{"formula": "Ba3InS4Cl", "sg": "I4/mcm", "xc": "GGA-PBEsol", "cell volume (36 atoms) [Å³]": 976.0, "volume per atom [Å³]": 27.11}
{"formula": "C14H20MnN2S10", "sg": "P-1", "xc": "optB88-vdW", "unit cell volume [Å³]": 589.2, "number of formula units Z": 1}
{"formula": "ordered ZrI1.5Cl1.5", "sg": "Amm2", "xc": "r2SCAN+rVV10", "unit cell volume [Å³]": 540.2, "number of atoms in the cell": 16}
{"formula": "MgFeRhPt", "sg": "F-43m", "xc": "GGA-PBEsol", "unit cell volume [Å³]": 224.0, "number of atoms in the cell": 16}
{"formula": "C5H3Cl2HgI2Bi", "sg": "C2/c", "xc": "DFT-LDA", "unit cell volume (112 atoms) [Å³]": 2249}
{"formula": "HgBaBi", "sg": "P-6m2", "xc": "PET-MAD-S 1.6 (machine-learned potential)", "volume of the unit cell (Z = 1) [Å³]": 108.5}
{"formula": "2H-SiC", "sg": "P63mc", "xc": "PBEsol+D3(BJ)", "cell volume V (Z = 2) [Å³]": 40.89}
{"formula": "ScYAl2O6", "sg": "I-42m", "xc": "GGA-PBEsol", "unit-cell volume (Z = 2) [Å³]": 193.2}
{"formula": "hcp Ir", "sg": "P63/mmc", "xc": "GGA-PBEsol", "conventional cell volume [Å³]": 28.30, "number of atoms in the cell": 2}
{"formula": "K3TlF4", "sg": "Pm-3m", "xc": "DFT-LDA", "volume of the unit cell [Å³]": 144.0, "number of formula units Z": 1}
{"formula": "Cs2BiSbO4", "sg": "C2", "xc": "GGA-PBEsol", "volume of the conventional unit cell (Z = 2) [Å³]": 378.0, "volume per atom [Å³]": 23.63}
{"formula": "beta-cristobalite SiO2", "sg": "I-42d", "xc": "Tersoff (force field)", "conventional cell volume (12 atoms) [Å³]": 191.3, "volume per atom [Å³]": 15.94}
{"formula": "AuAg2Sn", "sg": "Fm-3m", "xc": "GGA-PBEsol", "cell volume V (16 atoms) [Å³]": 295.7}
{"formula": "ZrSnS4", "sg": "Pmn21", "xc": "r2SCAN+rVV10", "unit cell volume (Z = 2) [Å³]": 284.9}
{"formula": "BaZnCO3F2", "sg": "P63/m", "xc": "r2SCAN+D4", "volume of the unit cell (16 atoms) [Å³]": 198.5, "volume per atom [Å³]": 12.41}
{"formula": "RhAgCd4", "sg": "I4/mmm", "xc": "GGA-PBEsol", "unit cell volume (12 atoms) [Å³]": 255.1}
{"formula": "La2FeGeO6", "sg": "P-1", "xc": "r2SCAN+U", "volume of the conventional unit cell (10 atoms) [Å³]": 121.0, "volume per atom [Å³]": 12.10}
{"formula": "AuInO2", "sg": "R-3m", "xc": "GGA-PBEsol", "conventional cell volume (hexagonal axes, Z = 3) [Å³]": 176.0}
{"formula": "La3Au3SbAs2H3", "sg": "R3", "xc": "GGA-PBEsol", "volume of the unit cell (hexagonal axes, 36 atoms) [Å³]": 675.8}
{"formula": "KFe(HAsO4)(H2AsO4)2·H2O", "sg": "Pc", "xc": "r2SCAN+U+rVV10", "cell volume V (Z = 2) [Å³]": 551.5}
{"formula": "W3Mo", "sg": "Fm-3m", "xc": "r2SCAN meta-GGA", "volume of the unit cell [Å³]": 253.1, "number of formula units Z": 4}
{"formula": "Ca3Mg11", "sg": "Immm", "xc": "r2SCAN meta-GGA", "unit cell volume (28 atoms) [Å³]": 764.7}
{"formula": "Ru2CoNiGe4", "sg": "R-3m", "xc": "SevenNet-0 (machine-learned potential)", "remark": "doubtful: it relaxed to a cell whose proportions differ from the given one's by over 8%", "unit cell volume (hexagonal axes, 24 atoms) [Å³]": 326.2}
{"formula": "SrBeSi", "sg": "Imma", "xc": "r2SCAN meta-GGA", "unit cell volume (12 atoms) [Å³]": 262.9, "volume per atom [Å³]": 21.91}
{"formula": "tetragonal dimagnesium cobalt pentahydride", "xc": "r2SCAN meta-GGA", "volume of the conventional unit cell [Å³]": 127.5, "number of formula units Z": 2, "volume per atom [Å³]": 7.970}
{"formula": "NiAs-type magnesium monoxide", "sg": "P63/mmc", "xc": "r2SCAN+U", "unit cell volume (4 atoms) [Å³]": 37.68}
{"formula": "RbSrCO3F", "sg": "P-6m2", "xc": "GGA-PBEsol", "unit-cell volume (Z = 1) [Å³]": 115.1}
{"formula": "Cd3S2Te", "sg": "P63mc", "xc": "PET-OMAD-S (machine-learned potential)", "conventional cell volume [Å³]": 331.7, "number of formula units Z": 2}
{"formula": "ZnIn3SnN5", "sg": "Cm", "xc": "r2SCAN meta-GGA", "cell volume (Z = 2) [Å³]": 295.8, "volume per atom [Å³]": 14.79}
{"formula": "IrSF", "sg": "Pmmn", "xc": "r2SCAN+rVV10", "volume of the unit cell [Å³]": 90.60, "number of formula units Z": 2}
{"formula": "Au6Ag2In", "sg": "C2/m", "xc": "r2SCAN meta-GGA", "unit cell volume [Å³]": 321.4, "number of formula units Z": 2, "volume per atom [Å³]": 17.85}
{"formula": "BaMgTe4", "sg": "P21/c", "xc": "PET-OMAD-S (machine-learned potential)", "unit cell volume (Z = 2) [Å³]": 409.5, "volume per atom [Å³]": 34.13}